r2SCAN+rVV10 gives tetragonal IrO<sub>2</sub> (101) covered by monoclinic Al<sub>2</sub>O<sub>3</sub> (100) (remark: an idealized interface; this method failed its lab check) a clamped-ion inverse interface capacitance of 1.4 m²/F and a clamped-ion EOT penalty of 0.5 angstrom. r2SCAN+rVV10 gives cubic TiC (100) covered by HfO<sub>2</sub> (100) (Pca2<sub>1</sub>) (remark: an idealized interface; this method failed its lab check) a clamped-ion inverse interface capacitance of 1.5 m²/F and a clamped-ion EOT penalty of 0.5 angstrom. r2SCAN+rVV10 predicts that cubic Al (110) covered by cubic HfO<sub>2</sub> (110) (distorted by relaxation) (remark: an idealized interface; this method failed its lab check) has a clamped-ion inverse interface capacitance of 0.3 m²/F and a clamped-ion EOT penalty of 0.1 angstrom. r2SCAN+rVV10 predicts that cubic Rh (111) covered by tetragonal MgF<sub>2</sub> (101) (remark: an idealized interface; this method failed its lab check) has a clamped-ion inverse interface capacitance of 0.4 m²/F and a clamped-ion EOT penalty of 0.1 angstrom.